magnesium indium sulfide Mg2In2S5 [P-3m1] by rev-vdW-DF2 -> calculated band gap 1.08 eV
manganese tin telluride Mn4SnTe8 [R-3m] by r²SCAN+rVV10 -> net moment 1.08 μB/atom
Cu-Ni compound Cu3Ni [R-3m] by HSE06 -> energy of formation 0.11 eV/atom
barium lead titanium oxide BaPbTi2O6 [P4mm], 2/2 SL by HSE06 -> density 6.992 g/cm³, mean distance to the nearest neighbour 2.039 Å, lattice constant a 3.918 Å, lattice constant c 16.59 Å, mean distance from Pb to its 8 nearest neighbours 2.695 Å, mean distance from Ba to its 8 nearest neighbours 2.763 Å
Ba-Zn-Ga compound Ba3ZnGa4 [Pmmn] by r2SCAN -> nearest neighbours (Zn–Ga) 2.59 Å, nearest neighbours (Ba–Zn) 3.26 Å
Nb-Rh-Pt compound Nb6RhPt5 [Immm] by r2SCAN -> states at the Fermi level 0.56 per eV per atom
Ca2TiSnSi2O10 [P-1], self-trapped electron by r2SCAN -> trapping energy 0.92 eV, level below conduction band 1.94 eV, distortion energy 1.02 eV
Sr3SnS4 [I4/mmm] by r²SCAN+rVV10 -> elastic constant (C11) 131 GPa, elastic constant (C12) 18.3 GPa, elastic constant (C13) 18.4 GPa, elastic constant (C33) 130 GPa, elastic constant (C44) 22.2 GPa, elastic constant (C66) 22.5 GPa
radium lanthanum bromide RaLa2Br8 [C2/m] by r²SCAN+rVV10 -> electrons per atom (filled shells, La 5d) 1.6, electrons per atom (filled shells, La 4f) 0.2, band centre from the valence band top (filled shells, La 4f) -1.27 eV, electrons per atom (filled shells, Br 4p) 5.5, band centre from the valence band top (filled shells, Br 4p) -1.61 eV
Hf4BTe5 [C2/m] by r²SCAN+rVV10 -> electrons per atom (filled shells, Hf 5d) 2.9, band centre from the Fermi level (filled shells, Hf 5d) -2.69 eV, electrons per atom (filled shells, B 2p) 2.8, band centre from the Fermi level (filled shells, B 2p) -2.26 eV, electrons per atom (filled shells, Te 5s) 1.8, band centre from the Fermi level (filled shells, Te 5s) -11.20 eV
Im-3m Mo(110) on P63/mmc MoS2(0001) by r²SCAN+rVV10 -> shortest distance across 2.38 Å, interface dipole -0.32 eV
Pd-Cu compound Pd5Cu [Cmmm], +1.5% (001) biaxial strain, out-of-plane dimension fixed by PBEsol (remark: doubtful: two programs disagree under PBEsol) -> energy relative to the unstrained cell 7.735 meV/atom
Ca4Si2O7F2 [P2_1/c], point defect V_{Si}, site 4e, (x, y, z) = (0.23, 0.19, 0.63), μ limit with the lowest defect E_form by r²SCAN with HSE06 band edges -> formation energy with Fermi level at valence band top (charge +3) 1.45 eV, formation energy with Fermi level at valence band top (charge +2) 1.69 eV, formation energy with Fermi level at valence band top (charge +1) 2.67 eV, formation energy with Fermi level at valence band top (charge 0) 4.75 eV, formation energy with Fermi level at valence band top (charge -1) 8.24 eV, formation energy with Fermi level at valence band top (charge -2) 11.32 eV
lead cadmium zinc selenide PbCd2ZnSe4 [Pm], Pm ordered phase, 46% dissimilar pairs by LDA (remark: doubtful: it includes the strain energy of another functional's geometry) -> energy relative to the Pm order with 62% unlike pairs -10.42 meV/atom
Sc-Ag-In compound Sc2Ag2In [P4/mbm] by r2SCAN -> states at the Fermi level per eV per atom of its element (Sc 3d) 1.02, states at the Fermi level per eV per atom of its element (Ag 4d) 0.049, states at the Fermi level per eV per atom of its element (In 5s) 0.027, states at the Fermi level per eV per atom of its element (In 5p) 0.36
lanthanum tin antimonide La3SnSb2 [Immm] by r²SCAN+rVV10 -> reflectance (450 nm) 35 %, reflectance (550 nm) 32 %, reflectance (633 nm) 34 %, reflectance (650 nm) 35 %
amorphous La2O3, interstitial Ti by HSE06 (remark: this method missed its lab check; a learned potential made the glass) -> standard deviation over sites of the vertical level above valence band (charge +3 to +4) 0.26 eV, standard deviation over sites of the vertical level above valence band (charge +1 to +2) 0.24 eV
Bi5Rh2O12 [C2/m] by r2SCAN -> states at the Fermi level per eV per atom of its element (Bi 6s) 0.092, states at the Fermi level per eV per atom of its element (Bi 6p) 0.035, states at the Fermi level per eV per atom of its element (Rh 4d) 0.82, states at the Fermi level per eV per atom of its element (O 2p) 0.22
Hf2O3 (hafnium sesquioxide) [C2/m], uniaxial strain ∥ [010]: -0.75% by r2SCAN -> longest distance from Hf to its first shell of neighbours 2.231 Å, mean transverse strain 0.260 %
P-4m2 CdZnTe2(001) [zincblende (100)] on F-43m GaSb(100), fit 2 by r²SCAN+rVV10 -> shortest distance across 2.58 Å
cubic distrontium silicide [Fm-3m], +1.6% (001) biaxial strain, out-of-plane dimension fixed by r2SCAN -> mean distance to the nearest neighbour 3.339 Å, shortest distance from Sr to its first shell of neighbours 3.339 Å, longest distance from Sr to its first shell of neighbours 3.339 Å
La6RuIr2Br3 [C2/m] by r²SCAN+rVV10 -> energy of formation -1.26 eV/atom
lanthanum zinc oxide La2ZnO4 [Pnma] by r²SCANh -> net moment 0.00 μB/atom
glassy Fe67B27Ta6 by r2SCAN (remark: a learned potential made the glass; this method failed its lab check) -> vibrational thermal conductivity at 300 K 0.73 W/(m K)